C10H5FN2 (space group P-1, #2); r2SCAN+rVV10; F 2p orbital occupancy per atom 5.3; normalized first moment of the occupied F 2p projected density of states about the VBM -5.71 eV
Cs2Ag2PaTe4 (space group C222, #21); r2SCAN+rVV10; cell volume per atom 38 Å³ per atom
Cd4O3S (space group I-42m, #121), (102) face; r2SCAN; E_surf 0.7 J/m2
ordered GaP0.4As0.6 (space group I-4m2, #119); PBEsol; wavenumber of the lowest-lying optical phonon at the Brillouin zone centre (negative if imaginary) 62.19 1/cm